Task: estimate the r²SCAN result for MnPd6Zn3 (P21/m).
Answer: unit cell volume (20 atoms) 287.0 Å³

Task: estimate the AM05 result for NaSrSb (P6_3/mmc).
Answer: unit cell volume 187.9 Å³ and number of formula units Z 2

Task: estimate the r2SCAN+U+rVV10 result for Tl3MnIn3Cl8 (R-3m).
Answer: unit cell volume (hexagonal axes, Z = 3) 1471 Å³ and volume per atom 32.69 Å³

Task: estimate the r2SCAN+D4 result for claudetite II (As2O3) (P2_1/c).
Answer: unit cell volume 336.4 Å³, number of formula units Z 4 and volume per atom 16.82 Å³

Task: estimate the HSE12s result for SrCoCuZn (R3m).
Answer: unit cell volume (hexagonal axes) 271.4 Å³ and number of formula units Z 3

Task: estimate the r²SCAN result for Pd8Al (I4/mmm).
Answer: unit cell volume 265.6 Å³ and number of formula units Z 2

Task: estimate the optB86b-vdW result for TiGeTe (P4/nmm).
Answer: unit cell volume 118.8 Å³ and number of formula units Z 2

Q: What does r²SCAN give for MoIr2 (Pnma)?
A: The unit cell volume is 174.4 Å³, the number of formula units Z is 4 and the volume per atom is 14.53 Å³.

Task: estimate the r²SCAN result for Ti3PdO (I4/mcm).
Answer: unit cell volume 273.2 Å³ and number of atoms in the cell 20

Q: What does SevenNet-l3i5 (machine-learned potential) give for Sn3Ge2SiN8 (Pm)?
A: The unit cell volume is 200.9 Å³, the number of formula units Z is 1 and the volume per atom is 14.35 Å³.

Task: estimate the RPBE result for defect stannite HgIn2Te4.
Answer: unit cell volume 553.0 Å³, number of atoms in the cell 14 and volume per atom 39.50 Å³

Q: What does SevenNet-0 (machine-learned potential) give for HfZrTiO6 (P3m1)?
A: The unit cell volume is 95.20 Å³ and the number of formula units Z is 1.

Q: What does GGA-PBE give for Ag3Au2Bi (R32)?
A: The unit cell volume (hexagonal axes, 18 atoms) is 358.4 Å³.

Q: What does r²SCAN give for Ag2Ir2O5 (R-3m)?
A: The unit cell volume (hexagonal axes) is 347.8 Å³ and the number of atoms in the cell is 27.

Q: What does r²SCAN give for Ti4As2O11 (C2/c)?
A: The unit cell volume (68 atoms) is 834.4 Å³.

Task: estimate the r²SCAN result for LaIrAl (Pnma).
Answer: unit cell volume (12 atoms) 252.1 Å³

Task: estimate the GGA-PBEsol result for TbZn (Pm-3m).
Answer: unit cell volume (2 atoms) 43.46 Å³

Q: What does GGA-PBE give for ZnSnO2 (Imma)?
A: The unit cell volume (Z = 4) is 302.3 Å³ and the volume per atom is 18.89 Å³.

Task: estimate the r²SCAN result for KBaSeI (P4/mmm).
Answer: unit cell volume (Z = 1) 158.5 Å³

Task: estimate the HSE result for Mn8SeTe7 (P3m1) (remark: not the ground state).
Answer: unit cell volume 514.8 Å³ and number of formula units Z 1

Q: What does SevenNet-0+D3(BJ) (machine-learned potential) give for RbKSn2O3 (R-3m)?
A: The unit cell volume (hexagonal axes) is 456.0 Å³ and the number of atoms in the cell is 21.

Task: estimate the r²SCAN result for Zr3Fe2Ir (P4/mmm).
Answer: unit cell volume (Z = 1) 101.5 Å³

Q: What does r²SCAN give for PtBe2 (Fddd)?
A: The unit cell volume (Z = 8) is 249.6 Å³.

Task: estimate the RPBE result for LaTl2 (P63/mmc).
Answer: unit cell volume 193.9 Å³, number of atoms in the cell 6 and volume per atom 32.31 Å³